Formula & Symmetry & Method & Result \\
\hline
GaMgAgTe3 & I-42d & r2SCAN & volume of the unit cell (Z = 8) 1520 Å³ \\
Sn2GeSeTe2 & P2_1/m & PBE & unit cell volume 353.8 Å³; number of atoms in the cell 12 \\